Calculated properties

When tetragonal CuCo₃O₄ (space group P4₂/mmc) is calculated with r²SCAN+U, the unit cell volume (16 atoms) is 185.3 Å³.
When orthorhombic CaHN (space group Pnma) is calculated with PET-MAD-S 1.6 (machine-learned potential), the unit cell volume is 135.7 Å³ and the number of atoms in the cell is 12.